Computed values

When Zr2Pd2Cu2InAl (P-4m2) is calculated with r²SCAN, the indium 5s occupation number per atom is 1.1, the occupied In 5s band center relative to the Fermi level is -6.40 eV, the indium 5p occupation number per atom is 2.6, the occupied In 5p band center relative to the Fermi level is -2.92 eV, the aluminum 3p occupation number per atom is 2.6 and the occupied Al 3p band center relative to the Fermi level is -2.97 eV.
We ran r2SCAN+U on the (210) surface plane of orthorhombic MnFeO(BO3) (Pnma) (terminated by 3 O over O, from the bulk band edges) and found that its surface ionisation energy is 5.0 eV.
We ran r²SCAN on the (10-10) surface of RuIr2 (P-3m1) (ending in Ru over Ir) and found that its work function is 4.7 eV.
We ran GGA-PBE on CaC2-type barium dicarbide and found that its calculated Eg (direct) is 2.32 eV.
When brownmillerite Sr2In2O5 (Ima2) is calculated with r²SCAN, the me* is 0.32 m0.
We ran r2SCAN+rVV10 on monoclinic NaSbI4(100) (P2/c) and found that its surface energy σ is 0.1 J m-2.
When orthorhombic Ba2Pd5As3 (Ibam) is calculated with r²SCAN, the Drude plasma energy ħΩ_p is 2.24 eV, the √⟨v_F²⟩ is 2.54 ×10⁵ m/s, the ρλ is 26.8 ×10⁻¹⁶ Ω m², the minimum plasma frequency is 1.60 eV, the maximum plasma frequency is 2.96 eV and the resistivity–mean free path product along the best axis is 15.7 ×10⁻¹⁶ Ω m².
When orthorhombic Na5MnI8 (Cmmm) is calculated with HSE, the calculated bandgap is 0.6 eV.
When Ti3Sb (Pm-3n) is calculated with r²SCAN, the real permittivity ε′ at 633 nm is -3.6 and the imaginary dielectric function ε2(633 nm) is 24.
We ran GGA-PBEsol on rhombohedral Ca3Al2Te6 (R3) ((0001) biaxial strain, ε = -2%) and found that its lattice constant a is 8.416 Å, its c is 19.08 Å, its ρ_calc is 4.001 g/cc, its mean nearest-neighbour distance is 2.721 Å, its shortest Al–X distance (X in the first shell) is 2.571 Å and its distance from Al to its farthest first-shell neighbor is 2.692 Å.
We ran r2SCAN and r2SCAN+rVV10 on orthorhombic C8H20BNaO4 (P2_12_12) and found that its ε_inf is 2.12, its refractive index is 1.46, its birefringence is 0.037, its reflectance in the transparent region below the gap is 0.034, its electronic polarisability is 20.3 Å³ per formula unit and its highest polar LO phonon frequency is 3105 cm^-1.
We ran r²SCAN on rhombohedral KGdS2 (R-3m) and found that its ΔEf is -2.2 eV per atom.
When monoclinic Sn5Se4 (P2_1/c) (evaluated at temperature T = 300 K) is calculated with r2SCAN+rVV10, the third- to second-order force ratio F3/F2 in percent at classical thermal displacements is 23, the percentage share of four-phonon interactions in the scattering of heat-conducting phonons is 17 and the off-diagonal contribution to lattice thermal conductivity in percent is 29.
When Ca4Hg3Sb (I4/mmm) is calculated with r²SCAN, the R at λ = 450 nm is 53 %, the R at λ = 550 nm is 58 %, the R at λ = 633 nm is 63 % and the R at λ = 650 nm is 65 %.
When chalcopyrite copper iron disulfide is calculated with BLYP (remark: in its own antiferromagnetic order), the magnetic moment is 0.0 μ_B/atom.
When tetragonal Sc4Bi2N (I4/mmm) is calculated with r²SCAN, the dNN(Sc–N) is 2.21 Å and the dNN(Sc–Bi) is 3.06 Å.